DFT results

Crystal & Space group & Case & Functional & Remark & Result \\
\hline
Rh2SnAs & P21/c & (010) surface & r2SCAN meta-GGA & on (010), with the saddle 0.06 eV below the gas & r2SCAN activation energy for H$_{2}$ dissociation from the gas phase 0 eV \\
Ag$_{2}$CdGeTe$_{2}$Se$_{2}$ & C2 & (100) slab & r2SCAN meta-GGA & on (100), next to Ag and Se & r2SCAN activation energy for H$_{2}$ dissociation from the gas phase 1.636 eV; DFT-r2SCAN energy of side-by-side H$_{2}$ dissociation products 1.49 eV; TS energy for H$_{2}$ bond scission calculated with the r2SCAN meta-GGA 1.64 eV \\